Simulation summary

Compound	Space group	Method	Remark	Pugh's ductility index (B/G)	v_l [km/s]	Transverse sound velocity [km/s]	Mean acoustic wave velocity [km/s]	Debye temp. [K]	κ_L,min [W/m-K]
Ga2SbS4	P4/nnc	r2SCAN meta-GGA	-	1.20	3.79	2.38	2.62	270	0.57
C8H15AlN4O8P2	P-1	r2SCAN+rVV10	-	2.52	4.46	2.27	2.55	358	1.1
HfNbMn	Imma	r2SCAN meta-GGA	metallic, and in good metals electrons carry most of the heat	1.95	4.51	2.49	2.77	316	0.77
Mg5MnSe6	C2/m	r2SCAN meta-GGA	-	1.48	5.39	3.21	3.55	387	0.88